DFT results

formula, space group, case, theory, remark, electron effective mass [m₀]
triclinic OsLi2CsBr8, P-1, -, r2SCAN+rVV10, -, 21.00
triclinic Sn2S3O12, P-1, -, r2SCAN, -, 2.70
monoclinic AcPr2K3Se6, C2/m, -, r2SCAN+rVV10, -, 0.55
Na2Mn2GeS6, C2/m, -, r2SCAN, -, 3.20
tetragonal Pb3BaCl8, I4/mmm, -, r2SCAN+rVV10, -, 0.46
orthorhombic InScZnS4, Imma, -, r2SCAN, -, 0.53
Rb2Li2HfSe4, C222, -, PBEsol, doubtful: two programs disagree under PBEsol, 0.97
orthorhombic CrO5P, Pnma, -, r2SCAN+U, -, 12.00
rhombohedral PdNi3Ca3O8, R-3m, -, r2SCAN+U, -, 1.00
MgCd2HgS4, Pm, -, MS-PBEl, -, 0.18
trigonal Na3H2Cl, P-3m1, -, r2SCAN, -, 0.59
trigonal FeRbO6I, P312, -, SCAN, -, 3.36
orthorhombic MgNaBr2Cl, Cmcm, -, r2SCAN, -, 0.33
monoclinic C5H5ClIAs, P2_1/m, at 1 GPa, TASK, doubtful, 1.55
Rb2Mg(SO4)2·6H2O, P21/c, -, r2SCAN, -, 0.52
monoclinic NpTl3Br7, Cm, -, r2SCAN+rVV10, -, 18.00
monoclinic C2CdN2Se2, P2_1/c, -, rVV10, -, 0.78
orthorhombic ordered Hg0.5Mg0.5Se, Cmc2_1, -, TM, -, 0.24
monoclinic Li2B2O8H4, P2_1/c, -, r2SCAN+rVV10, -, 1.40
orthorhombic AlLa4LiO8, Cmmm, -, r2SCAN, -, 0.57
monoclinic ordered PbS0.8Te0.2, C2/m, -, r2SCAN, doubtful, 0.17
rhombohedral CeLa3K4Te8, R-3m, -, r2SCAN+rVV10, -, 16.00
Ag4BiF7, C2/m, -, r2SCAN+rVV10, -, 1.00
orthorhombic TlNa5O4, Pbca, -, r2SCAN, -, 0.42